DFT results

At the r2SCAN+rVV10 level, KGeBr3 in No. 161 shows a density ρ of 3.45 g cm⁻³, an energy above the lowest-energy combination of other phases of 23 meV per atom and an E_coh of 3.02 eV/atom.
According to r2SCAN+rVV10, cubic perovskite MgCsCl3 in No. 221 has a density ρ of 3.42 g cm⁻³, an energy above the lowest-energy combination of other phases of 13 meV per atom and an E_coh of 3.64 eV/atom. In the lab, MgCsCl3 (hexagonal, CsNiCl3 type, P63/mmc) shows a density of 3.07 g/cm³ (single crystal, directly measured density).
According to r2SCAN meta-GGA, Co3S8 in No. 148 has a density ρ of 4.37 g cm⁻³, an energy above the lowest-energy combination of other phases of 14 meV per atom, an E_coh of 3.80 eV/atom and a density of states at the Fermi energy of 0.18 per eV per atom.
At the r2SCAN meta-GGA level, Os2BaO6 in No. 162 shows a density ρ of 7.42 g cm⁻³ and an E_coh of 5.59 eV/atom.
At the DFT (PBE) level, Cs4CdBiP in R3m shows a density ρ of 3.93 g cm⁻³, an energy above the lowest-energy combination of other phases of -25 meV per atom and an E_coh of 1.74 eV/atom.
At the r2SCAN meta-GGA level, AlTi3O in No. 221 (nonmagnetic calculation) shows a density ρ of 4.48 g cm⁻³, an E_coh of 5.40 eV/atom and a density of states at the Fermi energy of 1.269 per eV per atom.
At the r2SCAN+rVV10 level, BaGe2S5 in No. 8 shows a density ρ of 3.80 g cm⁻³, an energy above the lowest-energy combination of other phases of 27 meV per atom and an E_coh of 4.19 eV/atom. Measurements on BaGe2S5 (cubic, Fd-3m) find a density of 3.48 g/cm³.
According to r2SCAN+rVV10, Zr2KTe6 in No. 71 has a density ρ of 5.84 g cm⁻³, an energy above the lowest-energy combination of other phases of -3 meV per atom, an E_coh of 4.06 eV/atom and a density of states at the Fermi energy of 0.14 per eV per atom.
According to DFT (PBEsol), half-Heusler SnPtSc has a density ρ of 9.36 g cm⁻³ and a density of states at the Fermi energy of 0.94 per eV per atom.
At the r2SCAN+D3 level, Ga2CaSe4 in No. 82 shows a density ρ of 4.55 g cm⁻³ and an energy above the lowest-energy combination of other phases of 53 meV per atom. Experimentally, Ga2CaSe4 (BaIn2Se4 type, Fddd) has a density of 4.68 g/cm³ (directly measured density).
At the DFT (PBE) level, BaTl2 in P63/mmc shows a density ρ of 8.42 g cm⁻³, an energy above the lowest-energy combination of other phases of -45 meV per atom, an E_coh of 2.37 eV/atom and a density of states at the Fermi energy of 0.20 per eV per atom.
At the r2SCAN meta-GGA level, U3BC3 in No. 123 shows a density ρ of 12.75 g cm⁻³, an E_coh of 6.84 eV/atom and a density of states at the Fermi energy of 0.86 per eV per atom.
According to DFT (PBE), KCuSe in P63/mmc has a density ρ of 4.01 g cm⁻³, an energy above the lowest-energy combination of other phases of 12 meV per atom and an E_coh of 3.02 eV/atom.
At the DFT (PBE) level, WN2 in No. 164 shows a density ρ of 7.76 g cm⁻³, an energy above the lowest-energy combination of other phases of 504 meV per atom and an E_coh of 6.18 eV/atom. When WN2 (hexagonal) is measured, the density is 7700 kg/m³.
At the r2SCAN meta-GGA level, SnMgSc in No. 139 shows a density ρ of 4.54 g cm⁻³, an energy above the lowest-energy combination of other phases of -20 meV per atom, an E_coh of 3.53 eV/atom and a density of states at the Fermi energy of 0.32 per eV per atom.
According to r2SCAN+rVV10, GePSe in No. 5 has a density ρ of 4.03 g cm⁻³, an energy above the lowest-energy combination of other phases of 6 meV per atom and an E_coh of 3.60 eV/atom.